Q: What does r2SCAN give for BaMgIn in P4/nmm?
A: The resistivity times mean free path along worst axis is 243 ×10⁻¹⁶ Ω m².

Q: What does r2SCAN give for Mg2Pd4SnSb in R-3m?
A: The resistivity times mean free path along worst axis is 11.7 ×10⁻¹⁶ Ω m².

Q: What does r²SCAN+rVV10 give for Y4PtTe3 in Cmmm?
A: The resistivity times mean free path along worst axis is 44.3 ×10⁻¹⁶ Ω m².

Task: estimate the r2SCAN result for PaSnN in P4/nmm.
Answer: resistivity times mean free path along worst axis 145 ×10⁻¹⁶ Ω m² and spin polarisation of current -24 %

Q: What does r2SCAN give for Cu2Cr3TiS8 in R-3m?
A: The resistivity times mean free path along worst axis is 52.1 ×10⁻¹⁶ Ω m² and the spin polarisation of current is 50 %.

Task: estimate the r2SCAN result for DyRuB2 in Pnma.
Answer: resistivity times mean free path along worst axis 22.7 ×10⁻¹⁶ Ω m²

Q: What does r2SCAN give for Fe5Co in P-1?
A: The resistivity times mean free path along worst axis is 10.1 ×10⁻¹⁶ Ω m² and the spin polarisation of current is 57 %.

Q: What does r2SCAN give for Hf6CoP2 in P-62m?
A: The resistivity times mean free path along worst axis is 40.1 ×10⁻¹⁶ Ω m².

Q: What does r2SCAN give for NbNiZn in P-62m?
A: The resistivity times mean free path along worst axis is 52.4 ×10⁻¹⁶ Ω m².

Task: estimate the r2SCAN result for Nb5AlSb2 in I4/mcm.
Answer: resistivity times mean free path along worst axis 25.2 ×10⁻¹⁶ Ω m²

Task: estimate the r2SCAN result for KPt4B4 in I4/m.
Answer: resistivity times mean free path along worst axis 19.3 ×10⁻¹⁶ Ω m²

Task: estimate the r2SCAN result for Ca2Cu7Zn in P-4m2.
Answer: resistivity times mean free path along worst axis 16.7 ×10⁻¹⁶ Ω m²

Task: estimate the r2SCAN result for Y3Ga8Al3 in Immm.
Answer: resistivity times mean free path along worst axis 28.0 ×10⁻¹⁶ Ω m²

Q: What does r2SCAN give for LaIr4In2Ge4 in I-42m?
A: The resistivity times mean free path along worst axis is 75.1 ×10⁻¹⁶ Ω m².

Q: What does r2SCAN give for Ba3Ag4Ge2 in C2/m?
A: The resistivity times mean free path along worst axis is 148 ×10⁻¹⁶ Ω m².

Task: estimate the r2SCAN result for Y2Zn6Sn3 in P-62m.
Answer: resistivity times mean free path along worst axis 43.0 ×10⁻¹⁶ Ω m²

Task: estimate the r2SCAN result for CoNi7Pt4 in P-1.
Answer: resistivity times mean free path along worst axis 9.64 ×10⁻¹⁶ Ω m² and spin polarisation of current 40 %

Q: What does r²SCAN+rVV10 give for Au4Sn2Bi3 in C2/m?
A: The resistivity times mean free path along worst axis is 11.6 ×10⁻¹⁶ Ω m².

Q: What does r2SCAN give for Ni3ZnGa2 in P4/mmm?
A: The resistivity times mean free path along worst axis is 8.09 ×10⁻¹⁶ Ω m².

Q: What does r2SCAN give for Zr2ZnN in P63/mmc?
A: The resistivity times mean free path along worst axis is 32.0 ×10⁻¹⁶ Ω m².

Q: What does r2SCAN give for Cu13Zn3 in P-6m2?
A: The resistivity times mean free path along worst axis is 8.86 ×10⁻¹⁶ Ω m².

Task: estimate the r2SCAN result for ZrPtAg in I4mm.
Answer: resistivity times mean free path along worst axis 16.9 ×10⁻¹⁶ Ω m²

Q: What does r2SCAN give for Ca2Al3Ge in Pmm2?
A: The resistivity times mean free path along worst axis is 26.3 ×10⁻¹⁶ Ω m².

Q: What does r2SCAN give for Zr3PdZn2 in P4mm?
A: The resistivity times mean free path along worst axis is 35.0 ×10⁻¹⁶ Ω m².